{"formula": "NaCl-type thorium monosulfide", "xc": "r2SCAN+rVV10", "surface energy of the most stable facet and termination [J/m²]": 1.17, "work function ϕ of the energetically favoured termination of the easiest-to-form crystal face [eV]": 2.18}
{"formula": "Zr₂CsOTe₂", "sg": "P4/mmm, tetragonal", "xc": "r2SCAN+rVV10", "surface energy of the most stable facet and termination [J/m²]": 0.36, "work function ϕ of the energetically favoured termination of the easiest-to-form crystal face [eV]": 1.20}